First-principles data

According to r²SCAN with hybrid band edges, a-Al₀.₉P₀.₁O₁.₆ on a gallium nitride substrate (remark: a learned potential made the glass) has a barrier height for holes going from GaN to Al₀.₉P₀.₁O₁.₆ of 1.50 eV.
At the r²SCAN with HSE06 band edges level, largely disordered Zr3Ni on amorphous Al2O3 (remark: a learned potential made the glass; doubtful) shows a Schottky barrier height for holes of 4.888 eV.
According to r²SCAN with HSE06 band edges, crystalline Os3Mo on amorphous Al2O3 with 4.5 O/nm² between them (remark: a learned potential made the glass; doubtful) has a Schottky barrier height for holes of 3.66 eV.
According to r²SCAN with HSE06 band edges, largely disordered CaPt on amorphous Al2O3 (remark: a learned potential made the glass; doubtful) has a Schottky barrier height for holes of 4.973 eV.
According to r²SCAN+rVV10 with HSE06 band edges, Pm-3m HfIr3(110) on I4mm Pb2ZrTiO6(110) [perovskite (100)] (remark: this method failed a lab check: a barrier's change between two metals on one substrate) has a Schottky barrier height for holes of 2.21 eV.
According to r²SCAN with HSE06 band edges, largely disordered Ca on amorphous HfSiO4 with 2 O/nm² between them (remark: a learned potential made the glass; doubtful) has a Schottky barrier height for holes of 5.08 eV.
According to r²SCAN with HSE06 band edges, the gold/indium arsenide (100) interface (remark: this method failed a lab check: a barrier's change between two contacts on one III–V crystal; this method failed a lab check: a barrier's change between two nitrides or other such compounds on Si or Ge) has a Schottky barrier height for holes of 0.63 eV. Experiment gives Au on InAs a Schottky barrier for holes of 0.47 eV (Fermi level above valence maximum at interface, from Schottky barrier data).
According to r²SCAN with HSE06 band edges, the Mo₃Re–a-HfO₂ interface (remark: a learned potential made the glass; doubtful) has a Schottky barrier height for holes of 4.069 eV.
According to r²SCAN with HSE06 band edges, the crystalline Ir₃Mo–a-HfO₂ interface, with 4.5 O/nm² at the interface (remark: a learned potential made the glass; doubtful) has a Schottky barrier height for holes of 2.547 eV.
At the r²SCAN with hybrid band edges level, a-HfMgO₃ on a gallium nitride substrate (remark: a learned potential made the glass) shows a barrier height for holes going from GaN to HfMgO₃ of 1.264 eV.
According to r²SCAN with hybrid band edges, amorphous Si0.9Ta0.1O1.25N0.53 on 4H-SiC (remark: a learned potential made the glass) has a barrier height for holes going from 4H-SiC to Si₀.₉Ta₀.₁O₁.₂₅N₀.₅₃ of 1.155 eV.
At the r²SCAN with HSE06 band edges level, the largely disordered magnesium–a-Al₂O₃ interface, with 4.5 O/nm² at the interface (remark: a learned potential made the glass; doubtful) shows a Schottky barrier height for holes of 5.289 eV.
According to r²SCAN with HSE06 band edges, the crystalline IrRu–a-Al₂O₃ interface (remark: a learned potential made the glass; doubtful) has a Schottky barrier height for holes of 3.586 eV.
At the r²SCAN+rVV10 with HSE06 band edges level, ML lead iodide in contact with yttrium (0001) (remark: the sheet didn't stay whole; this method failed a lab check: a barrier's change between two contacts, against spectra) shows a Schottky barrier height for holes of 0.983 eV.
At the r²SCAN+rVV10 with HSE06 band edges level, Pm-3m RuAl(111) on R-3m Bi2Se3(0001) (remark: this method failed a lab check: a barrier's change between two metals on one substrate) shows a Schottky barrier height for holes of 0.63 eV.
At the r²SCAN with HSE06 band edges level, the SrTi–a-ZrO₂ interface (remark: a learned potential made the glass; doubtful) shows a Schottky barrier height for holes of 4.355 eV.